[r2SCAN] FeGa2Se3S [P1]: hole band mass in a direction inclined at 2° to [100] = 1.9 m_0, hole mass mh at 9° off the b-axis = 39 m_0
[r2SCAN+rVV10] EuI2 [P21/c]: rms vibrational amplitude of Eu in the a direction at 298 K = 0.146 Å, root-mean-square displacement of europium atoms along b at 298 K = 0.125 Å, √⟨u_c²⟩ of Eu at 298 K = 0.141 Å, rms vibrational amplitude of I in the a direction at 298 K = 0.154 Å, root-mean-square displacement of iodine atoms along b at 298 K = 0.144 Å, √⟨u_c²⟩ of I at 298 K = 0.151 Å
[r2SCAN] Hf₂TiNiPd₃As₄ [Pm]: average Hf Bader charge = 1.75 e, average Ti Bader charge = 1.45 e, average Ni Bader charge = -0.12 e, average Pd Bader charge = -0.53 e, average As Bader charge = -0.81 e
[r2SCAN+U] Mn₂O₃(0001) surface [R-3]: specific surface energy = 0.86 J/m2